DFT results

At the DFT (r2SCAN) level, rhombohedral ZrCaSb₂ (space group #160) shows a volume of the unit cell (hexagonal axes) of 344.8 Å³, a number of atoms in the cell of 12 and a volume per atom of 28.73 Å³. According to r²SCAN+D3(BJ), orthorhombic BiSc₅Te₄ (space group #71) has a unit cell volume (Z = 2) of 505.6 Å³. According to PET-OMat-S (machine-learned potential), Mn2W3Sn (space group Cmmm) has a unit cell volume (12 atoms) of 185.2 Å³ and a volume per atom of 15.43 Å³. According to DFT (PBE), Bi2Te3 (space group C2/m) has a unit cell volume of 727.8 Å³ and a number of atoms in the cell of 20. According to DFT (r2SCAN), rhombohedral MoSTe (space group #160) has a unit cell volume (hexagonal axes, 9 atoms) of 200.2 Å³. According to LAK, hexagonal Mo₃Ni₂O₈ (space group #186) has a volume of the conventional unit cell of 290.7 Å³ and a number of atoms in the cell of 26. At the DFT (PBE) level, Cu3Au-type PtNi₃ shows a volume of the unit cell (4 atoms) of 48.84 Å³. At the DFT-LDA level, cubic AlMo₂Ru (space group #225) shows a conventional cell volume of 229.7 Å³ and a number of formula units Z of 4. According to DFT (PBEsol), hcp Li (space group #194) has a volume of the conventional unit cell of 40.45 Å³ and a number of atoms in the cell of 2. According to vdW-DF, hR24-WB₃ (space group #166) has a cell volume (hexagonal axes, Z = 6) of 227.6 Å³. At the DFT (r2SCAN) level, monoclinic Cr₂EuRbO₈ (space group #12) shows a conventional cell volume of 442.6 Å³ and a number of atoms in the cell of 24. At the PET-OMAD-S (machine-learned potential) level, orthorhombic Al₂Mo (space group #65) shows a conventional cell volume (12 atoms) of 178.0 Å³. According to PET-MAD-S 1.6 (machine-learned potential), HfSiO4 (space group Cmmm) has a volume of the conventional unit cell (12 atoms) of 121.2 Å³ and a volume per atom of 10.10 Å³. At the DFT (r2SCAN) level, tetragonal Ga₃CoMn₂ (space group #123) shows a cell volume of 79.62 Å³ and a number of formula units Z of 1. At the r²SCAN+rVV10 level, rhombohedral BaK₄P₂ (space group #160) shows a unit-cell volume (hexagonal axes, 21 atoms) of 699.1 Å³ and a volume per atom of 33.29 Å³. According to GFN1-xTB (tight binding), monoclinic Ge₃C (space group #8) has a volume of the unit cell of 437.1 Å³ and a number of formula units Z of 6. According to r²SCAN+rVV10, Rb4ZnO3 (space group P-1) has a volume of the unit cell (32 atoms) of 697.9 Å³. At the DFT (PBE) level, monoclinic BaPI (space group #9) shows a cell volume (12 atoms) of 441.4 Å³. According to DFT (PBEsol), rhombohedral ZnAu (space group #166) has a cell volume V (hexagonal axes) of 93.60 Å³ and a number of atoms in the cell of 6. According to DFT (r2SCAN), tetragonal Al₂Ag₆Ca (space group #123) has a volume of the conventional unit cell of 173.4 Å³ and a number of atoms in the cell of 9. At the PET-OMat-S (machine-learned potential) level, rhombohedral Ti₂CdC (space group #166) shows a volume of the unit cell (hexagonal axes) of 182.0 Å³ and a number of atoms in the cell of 12. According to DFT (PBEsol), cubic PdPt₇ (space group #225) has a volume of the unit cell (Z = 4) of 476.9 Å³ and a volume per atom of 14.90 Å³. At the mBEEF level, tetragonal GaNi₂Pt (space group #123) shows a unit cell volume of 48.94 Å³ and a number of atoms in the cell of 4. At the r²SCAN+rVV10 level, Sr4PbSn (space group P21/m) shows a volume of the unit cell of 455.4 Å³ and a number of atoms in the cell of 12. According to DFT (r2SCAN), tetragonal In₂CdSiAs₄ (space group #121) has a conventional cell volume of 419.0 Å³ and a number of atoms in the cell of 16. At the PW91 level, tetragonal HgSr₂N₂ (space group #139) shows a unit cell volume of 203.5 Å³ and a number of atoms in the cell of 10. According to DFT (r2SCAN), orthorhombic Be₃Ac₄O₉ (space group #38) has a unit cell volume of 504.3 Å³ and a number of formula units Z of 2. At the DFT (r2SCAN) level, tetragonal NbHf₄N₅ (space group #87) shows a volume of the unit cell (Z = 2) of 228.6 Å³. According to DFT-LDA, GeBi2Sb2Te7 (space group P3m1) has a unit-cell volume of 368.5 Å³ and a number of formula units Z of 1. At the DFT (r2SCAN) level, Nb3Rh2In3 (space group P-62m) shows a unit-cell volume (Z = 1) of 145.6 Å³ and a volume per atom of 18.20 Å³. According to B3LYP, Ti2Ga (space group P63/mmc) has a unit cell volume (Z = 2) of 99.36 Å³ and a volume per atom of 16.56 Å³. At the DFT (r2SCAN) level, orthorhombic Nd₂SrO₄ (space group #62) shows a volume of the conventional unit cell (28 atoms) of 445.8 Å³ and a volume per atom of 15.92 Å³.